DFT results

[r²SCAN] Ag₈OsV₇F₄₈ in R-3: average volume per atom = 14.1 Å³/atom
[r²SCAN] MgNi4Rh in F-43m: partial DOS of Ni 3d states at EF per eV and Ni atom = 1.31, partial DOS of Rh 4d states at EF per eV and Rh atom = 1.67
[GFN1-xTB (tight binding)] ordered Sn₀.₃₇₅Ge₀.₆₂₅ in P-43m (remark: without LO-TO splitting): maximum zone-center phonon frequency (no LO-TO splitting) = 230 1/cm
[r²SCAN] Sc₂MnAl in P4/mmm: interband contribution to ε2 at 3 eV = 12, interband contribution to ε2 at 5 eV = 8.0
[r²SCAN] Ti₅Si in R32, isolated P solute atom (remark: it replaces Si): ΔH_sol at saturation = 1.04 eV, volume change ΔV = -2.8 Å³ per solute atom
[r²SCAN+U+rVV10] Mn₄(C₂O₄)(PO₄)₂·2H₂O in P2₁/c: occupation n_3p per P atom = 1.0, band center ε_3p − E_VBM of occupied P states = -6.36 eV, occupation n_2p per O atom = 5.0, band center ε_2p − E_VBM of occupied O states = -4.55 eV
[r²SCAN+rVV10] Sb3As in R-3m: L* value = 97, a* value = 0.00, CIELAB b* (+ yellow, − blue) = 0.00, CIELAB chroma C* = 0.00
[optPBE-vdW] Ni₈PdAu₃ in P-6m2: formation enthalpy = 0.19 eV/atom
[GGA-PBEsol] Rh₂Au₃Zn₄ in P-3m1, (10-10) slab, 14.8-Å-thick slab: work function = 4.72 eV
[r²SCAN with HSE06 band edges] ordered Ga₀.₇₅Al₀.₂₅P in I-42m, P vacancy (VP) (remark: further charges may be stable): (−/2−) thermodynamic transition level above the valence band edge = 2.17 eV, (−/2−) thermodynamic transition level below the conduction band edge = 0.11 eV, (2−/3−) thermodynamic transition level above the valence band edge = 2.21 eV, (2−/3−) thermodynamic transition level below the conduction band edge = 0.07 eV
[r²SCAN] Y₃Mg₃Ag₂Zn in P-62m: interband contribution to ε2 at 0.5 eV = 88, interband contribution to ε2 at 0.75 eV = 44, interband contribution to ε2 at 1 eV = 26, interband contribution to ε2 at 1.25 eV = 26, interband contribution to ε2 at 1.5 eV = 24, interband contribution to ε2 at 2 eV = 15
[r²SCAN+U] K₂NaCo(NO₂)₆ in Fm-3: ratio of bulk to shear moduli (K/G) = 1.72, longitudinal wave velocity = 4.51 km/s, S-wave velocity VS = 2.58 km/s, average sound velocity = 2.87 km/s, TD = 373 K, κ_min = 1.0 W m-1 K-1
[r²SCAN+rVV10] fcc Au(111)/orthorhombic AlGaN₂(010) [wurtzite (10-10)] interface (remark: this method failed a lab check: work of separation): interfacial work of separation = 1.68 J/m^2
[r²SCAN] KCd2InSe4 in I-42m, +3% biaxial strain in the (001) plane, other dimensions held (remark: without LO-TO splitting): maximum zone-center phonon frequency (no LO-TO splitting) = 201 1/cm
[HSE] Na₂Sr₃Br₈ in C2/m: calculated minimum direct band gap = 5.54 eV, calculated Eg (with SOC) = 5.43 eV, calculated Eg^dir (with SOC) = 5.43 eV
[r²SCAN] AgPd₃AuSn in P1 (remark: doubtful): mixing enthalpy with respect to C2 Ag₄AuSn and C2 Pd₄AuSn = -32.33 meV/atom